Calculated properties

Calculations on K2Ge2PSb (P3m1) with PBE yield a volume of the unit cell (6 atoms) of 177.2 Å³.
With PET-MAD-S 1.6+D3(BJ) (machine-learned potential), we obtain for Al3P2As (Imm2, orthorhombic) a volume of the unit cell (12 atoms) of 251.8 Å³ and a volume per atom of 20.98 Å³.
With PBEsol, we obtain for Rh4As4SeS3 (R3, rhombohedral) a unit cell volume (hexagonal axes) of 585.6 Å³, a number of formula units Z of 3 and a volume per atom of 16.27 Å³.
Calculations on Cu2TiTe4 (P-3m1, trigonal) with vdW-DF-cx yield a unit-cell volume of 169.6 Å³ and a number of atoms in the cell of 7.
Calculations on TiSi2N4 (R-3m, rhombohedral) with r2SCAN yield a cell volume V (hexagonal axes) of 219.7 Å³ and a number of atoms in the cell of 21.
Calculations on CdMgHgZnS4 (C2, monoclinic) with PBEsol yield a unit cell volume of 366.1 Å³, a number of formula units Z of 2 and a volume per atom of 22.88 Å³.
With r2SCAN+D3(BJ), we obtain for Nb5Se2 (I4/mmm) a unit cell volume of 260.9 Å³, a number of formula units Z of 2 and a volume per atom of 18.63 Å³.
Calculations on HfTiSSe3 (Pm) with r2SCAN+D3(BJ) yield a volume of the conventional unit cell of 136.8 Å³, a number of formula units Z of 1 and a volume per atom of 22.81 Å³.
With PBEsol, we obtain for ZrTi5Ga2N2 (Amm2, orthorhombic) a volume of the conventional unit cell of 277.0 Å³, a number of formula units Z of 2 and a volume per atom of 13.85 Å³.
Calculations on ordered SnS1.2Se0.8 (C2/m, monoclinic) with HSE06+D3 yield a unit-cell volume (30 atoms) of 742.6 Å³ and a volume per atom of 24.75 Å³.
Calculations on Rb8Co3O8 (C2/m, monoclinic) with r2SCAN+U yield a cell volume V (38 atoms) of 893.8 Å³ and a volume per atom of 23.52 Å³.
With optPBE-vdW, we obtain for Hg4ZnSe4Te (Imm2, orthorhombic) a volume of the conventional unit cell of 619.2 Å³ and a number of atoms in the cell of 20.